When CaYCu$_{2}$ (Fm$\bar{3}$m, no. 225) is calculated with r2SCAN, the volume of the unit cell (Z = 4) is 336.5 Å³ and the volume per atom is 21.03 Å³.
When Y$_{2}$Si (R$\bar{3}$m, no. 166) is calculated with PET-OMat-S (machine-learned potential), the conventional cell volume (hexagonal axes) is 268.6 Å³ and the number of formula units Z is 3.
When ordered Na$_{0.5}$Li$_{1.5}$SrS$_{2}$ (Cm, no. 8) is calculated with r2SCAN, the unit-cell volume (20 atoms) is 432.5 Å³ and the volume per atom is 21.63 Å³.
We ran PBEsol on La$_{2}$BiAs (P4/mmm, no. 123) and found that its unit-cell volume (4 atoms) is 127.7 Å³.
We ran PBEsol on ordered HgS$_{0.75}$Se$_{0.125}$Te$_{0.125}$ (R3m, no. 160) and found that its cell volume (hexagonal axes, 48 atoms) is 1287 Å³ and its volume per atom is 26.82 Å³.
When Al₂GaInSb₄ (#12) is calculated with HSE06, the conventional cell volume is 393.2 Å³ and the number of formula units Z is 2.
We ran PBE on InGa$_{3}$Al$_{2}$N$_{6}$ (P3m1, no. 156) and found that its cell volume V is 144.7 Å³ and its number of atoms in the cell is 12.
When Ba2ZrGeO6 (Fm-3m) is calculated with PBEsol, the unit cell volume is 522.8 Å³ and the number of formula units Z is 4.
We ran r2SCAN on Tl12Ru12O41 (Imm2) and found that its unit-cell volume (130 atoms) is 1608 Å³ and its volume per atom is 12.37 Å³.
When Hf3Co3GeSi2 (P-62m) is calculated with PBE, the conventional cell volume is 132.7 Å³ and the number of atoms in the cell is 9.
We ran r2SCAN+U on Na$_{3}$Ni$_{2}$RuO$_{6}$ (C2/m, no. 12) and found that its volume of the unit cell (24 atoms) is 251.8 Å³.
When Nb$_{2}$WRe (Fm$\bar{3}$m, no. 225) is calculated with r2SCAN, the cell volume (16 atoms) is 264.0 Å³.